Calculated properties

| Formula | Symmetry | expt. | Functional | R2SCAN gap with the coupling [eV] |
|---|---|---|---|---|
| Na3PaSn2Se6 | C2/m | - | r²SCAN with spin–orbit coupling | 0.87 |
| silver monofluoride | P63/mmc | AgF (phase not stated): band gap = 2.8 eV (single crystal, indirect) | r²SCAN with spin–orbit coupling | 0.19 |
| PbHf(AsO4)2 | C2/m | - | r²SCAN with spin–orbit coupling | 4.10 |
| Ta6Mg3O11 | P-3m1 | - | r²SCAN with spin–orbit coupling | 0.51 |